1. AgZnInSe3 (Cm, monoclinic): DFT-r2SCAN total spin moment 0.00 μB per formula unit
2. AlMnNi2C (P4/mmm, tetragonal): DFT-PBEsol net magnetic moment 0.14 μB/formula unit
3. CsYBeSe3 (Cmcm, orthorhombic): DFT-HSE06 magnetic moment 0.00 μB/formula unit
4. Cu16In8Al8SnS31 (P1, triclinic): r2SCANh magnetic moment 0.00 μB/formula unit
5. η-Mn3N2 (I4/mmm): DFT (LDA) magnetic moment 0.00 μB per formula unit
6. Fe4GeSiB2 (I4/mcm, tetragonal): DFT-r2SCAN magnetic moment 0.00 μB/formula unit
7. La4Ni17Ru3 (P-62m, hexagonal): DFT-r2SCAN (remark: the magnetic order is undecided) net moment 9.43 μB/formula unit
8. PmHO (R-3m, rhombohedral): vdW-DF3-opt2 (remark: 4f moments left out) magnetic moment per formula unit 0.00 μB
9. AgMnCl3 (C2/m, monoclinic): r2SCAN+U+rVV10 net magnetic moment 0.00 μB/formula unit
10. YMn6Ga6 (Imm2, orthorhombic): DFT-r2SCAN magnetic moment 0.00 μB/formula unit
11. B2 NiMn: DFT-PBEsol net moment per formula unit 4.29 μB
12. Li6VCl8 Suzuki phase: DFT-PBE (remark: other calculations of this phase find no net moment) magnetic moment 3.0 μB per formula unit